First-principles data

NiPd (space group R-3m) by GGA-PBE → conventional cell volume (hexagonal axes) 80.04 Å³, number of formula units Z 3
Ca7O2Sb3 (space group I4/mmm) by GGA-PBEsol → unit cell volume 565.1 Å³, number of atoms in the cell 24
BeCd3S4 (space group I-42m) by GGA-PBEsol → cell volume 343.7 Å³, number of atoms in the cell 16
Al2O6TiY (space group P-3m1) by SevenNet-0 (machine-learned potential) → cell volume (10 atoms) 110.1 Å³
Ag3BiTe4 (space group C2/m) by r²SCAN → conventional cell volume 446.5 Å³, number of formula units Z 2
CN5O2Rb (space group Cc) by SevenNet-0 (machine-learned potential) → cell volume (Z = 4) 603.1 Å³
HfNbTi2O8 (space group Cmm2) by GGA-PBEsol → unit cell volume (24 atoms) 269.7 Å³
Ba3GeS4 (space group P4/mmm) by HSE → volume of the conventional unit cell (Z = 1) 240.8 Å³